cubic AgCuSn (F-43m), (110) surface, 8.6 Å film
functional: DFT (r2SCAN)
mean distance to the nearest neighbour: 2.607 Å
distance between the film's outermost nuclei: 6.508 Å
shortest distance between two atoms: 2.588 Å

tetragonal Y8Ni4Al3Ga (I4/mmm)
functional: SevenNet-l3i5 (machine-learned potential)
highest zone-centre vibration of the computed cell: 249.7 cm⁻¹
energy of mixing from Y2NiGa and Y2NiAl in the P4/mmm structure: -0.855 meV/atom

monoclinic Ni8Ir2Zn (C2/m)
functional: DFT (r2SCAN)
states at the Fermi level per eV per atom of its element (Ni 3d): 0.99
states at the Fermi level per eV per atom of its element (Ir 5d): 0.94
states at the Fermi level per eV per atom of its element (Zn 3d): 0.014

triclinic C24H28Ni2 (P-1)
functional: r2SCAN+rVV10
net magnetic moment: 0.0 μB per atom

tetragonal LaPdZnGe2 (I-4m2)
functional: DFT (r2SCAN)
nearest neighbours (Ge–Ge): 2.52 Å
nearest neighbours (Pd–Ge): 2.55 Å
nearest neighbours (Zn–Ge): 2.55 Å
nearest neighbours (La–Ge): 3.27 Å

orthorhombic Rb3KGa4O8 (P2_12_12_1)
functional: hybrid DFT (HSE06)
calculated band gap: 4.9 eV

tetragonal Nb2VMn3 (P4/mmm), +1% biaxial strain in the (110) plane
functional: DFT (PBEsol)
calculated band gap: 0.0 eV

Ba2CaTeO6 (Fm-3m)
functional: DFT (r2SCAN)
electronic permittivity by r2SCAN: 3.68

tetragonal Zr3Mn2Rh (P4/mmm)
functional: DFT (r2SCAN)
mean Bader basin volume (Zr): 16.0 Å³
mean Bader basin volume (Mn): 19.9 Å³
mean Bader basin volume (Rh): 22.2 Å³

trigonal Mo2TeSe2S (P3m1)
functional: HSE06 + SOC
undoped carriers of each sign (300 K): 1.5e+20 per cm³
undoped carriers of each sign (600 K): 1.8e+20 per cm³
undoped carriers of each sign (900 K): 2.2e+20 per cm³

β-Ga2O3 (C2/m), S on O's site next to interstitial Li
functional: DFT (r2SCAN)
transition level above valence band (+3/+1): 0.39 eV

tetragonal Li2HgSiTe4 (I-42m)
functional: PET-OMat-S (machine-learned potential)
elastic constant C44: 12.15 GPa
Poisson's ratio (Hill average): 0.293
longitudinal speed of sound in a polycrystal: 2.879 km/s
transverse speed of sound in a polycrystal: 1.558 km/s
elastic Debye temperature: 164.3 K